Simulation summary

Formula & Space group & Functional & Constant-volume heat capacity at 50 K [J/(mol K)] & Constant-volume heat capacity at 100 K [J/(mol K)] & Constant-volume heat capacity at 200 K [J/(mol K)] & Constant-volume heat capacity at 298 K [J/(mol K)] & Constant-volume heat capacity at 600 K [J/(mol K)] & Constant-volume heat capacity at 1000 K [J/(mol K)] \\
\hline
Rb2Mn(SO4)2·6H2O & P21/c & r2SCAN+U & 118 & 217 & 332 & 418 & 561 & 642 \\
ordered Ba0.5Sr0.5AgP & #164 & r2SCAN+rVV10 & 31.2 & 54.0 & 67.8 & 71.4 & 74.1 & 74.4 \\
magnesium manganese gallium oxide MgMnGa2O6 & #146 & r2SCAN+U & 12 & 53 & 133 & 180 & 228 & 241 \\
BaTe3O7 & #14 & r2SCAN & 60 & 116 & 183 & 219 & 256 & 267 \\
InGeO3 & P-31m & r2SCAN & 14.5 & 39.5 & 76.0 & 95.0 & 115.5 & 121.0 \\
NaLi2Sb & Fm-3m & r2SCAN & 26.0 & 54.4 & 82.0 & 90.8 & 97.6 & 98.8 \\
bismuth copper selenide BiCu3Se4 & #31 & r2SCAN & 84.0 & 147.2 & 183.2 & 192.0 & 197.6 & 199.2 \\
copper sulfide CuS2 & #58 & r2SCAN & 18.3 & 42.0 & 61.2 & 67.5 & 72.9 & 74.1 \\
C2H6N4O & #14 & r2SCAN+rVV10 & 29 & 62 & 107 & 136 & 200 & 247 \\
intermetallic LaMg2Ni9 & #166 & r2SCAN & 64 & 173 & 256 & 278 & 294 & 298 \\
nickel chromium oxide Ni3Cr2O8 & #20 & r2SCAN+U & 23 & 88 & 190 & 242 & 298 & 315 \\
ZnTeO3 & Pbca & r2SCAN & 23.5 & 50.5 & 82.0 & 98.5 & 116.5 & 121.5 \\